* CaNiSiGe2 (I4mm): GGA-PBEsol electrical resistivity at 300 K 16.9 μΩ cm
* Y3RhAu2In3 (P-62m): PBEsol + spin-orbit coupling electrical resistivity at 300 K 58.0 μΩ cm
* HfZrAl4 (F-43m): PBEsol + spin-orbit coupling electrical resistivity at 300 K 37.0 μΩ cm
* LaHfP2 (R-3m), on the lattice of SrHfP2: r2SCAN meta-GGA electrical resistivity at 300 K 21.0 μΩ cm
* Sr2ScAlO6 (Fm-3m): GGA-PBEsol electrical resistivity at 300 K 38.9 μΩ cm
* ZrNbSiC (P63mc): r2SCAN meta-GGA electrical resistivity at 300 K 33.7 μΩ cm
* HoAlB4 (Cmmm): GGA-PBEsol electrical resistivity at 300 K 10.9 μΩ cm
* Cu2HfIn (Fm-3m): PBEsol + spin-orbit coupling electrical resistivity at 300 K 13.0 μΩ cm
* Nb3SiC (Cmcm): r2SCAN meta-GGA electrical resistivity at 300 K 40.0 μΩ cm
* YZn5 (P6/mmm): r2SCAN meta-GGA electrical resistivity at 300 K 16.0 μΩ cm
* TiTaInC (P-6m2), lattice fixed to that of TiVInC: r2SCAN meta-GGA electrical resistivity at 300 K 23.3 μΩ cm
* MnSn (P6/mmm): GGA-PBEsol electrical resistivity at 300 K 77.0 μΩ cm